DFT results

Calculations on β-tellurium dioxide (Pbca) with r2SCAN+D4 yield a unit cell volume (24 atoms) of 370.3 Å³ and a volume per atom of 15.43 Å³. With hybrid DFT (HSE06), we obtain for MgY2SnO6 (P-6m2) a unit cell volume of 133.3 Å³ and a number of atoms in the cell of 10.